Task: estimate the r2SCAN+U result for Mn5(HPO4)2(PO4)2·4H2O (C2/c).
Answer: total magnetic moment 5.00 μB per formula unit

Task: estimate the OFR2 result for tetragonal K2TiFCl4 (No. 123) (remark: other calculations of this phase find no net moment).
Answer: total magnetic moment 1.00 μB per formula unit

Q: What does r2SCAN+U give for triclinic Mg3Fe5Mo4O16 (No. 2) (remark: the magnetic order is undecided)?
A: The total magnetic moment is 10.00 μB per formula unit.

Task: estimate the DFT-PBE result for orthorhombic Nb2BC (No. 63).
Answer: total magnetic moment 0.00 μB per formula unit

Q: What does DFT-r2SCAN give for Co2NiAl4 (P4/mmm) (remark: the magnetic order is undecided)?
A: The total magnetic moment is 0.00 μB per formula unit.

Q: What does DFT-r2SCAN give for tetragonal La2FeReN5 (No. 123)?
A: The total magnetic moment is 2.13 μB per formula unit.

Q: What does DFT-r2SCAN give for Co5Ir3P4 (P-4m2)?
A: The total magnetic moment is 0.00 μB per formula unit.

Task: estimate the r2SCAN+rVV10 result for Na2SnSe3 (P21/c).
Answer: total magnetic moment 0.00 μB per formula unit

Task: estimate the DFT-r2SCAN result for tetragonal MnFeGa2 (No. 139).
Answer: total magnetic moment 0.00 μB per formula unit

Q: What does DFT-r2SCAN give for MnAl2 (P4/mmm) (remark: other calculations of this phase find no net moment)?
A: The total magnetic moment is 1.84 μB per formula unit.

Task: estimate the DFT-r2SCAN result for Ru3Cd (P-3m1).
Answer: total magnetic moment 0.00 μB per formula unit

Task: estimate the r2SCAN+rVV10 result for PbSi3Te4 (Pm-3m).
Answer: total magnetic moment 0.00 μB per formula unit

Task: estimate the r2SCAN+U result for monoclinic K4Cu3(HAsO4)2(AsO4)2 (No. 14).
Answer: total magnetic moment 0.00 μB per formula unit

Q: What does DFT-PBEsol give for NbZrTi2O8 (Pmm2) (remark: another spin order may be lower)?
A: The total magnetic moment is 0.75 μB per formula unit.

Task: estimate the DFT-HSE06 result for rhombohedral BiNbReO6 (No. 146).
Answer: total magnetic moment 0.00 μB per formula unit

Q: What does DFT-r2SCAN give for rhombohedral CoIr2Al4 (No. 166)?
A: The total magnetic moment is 0.98 μB per formula unit.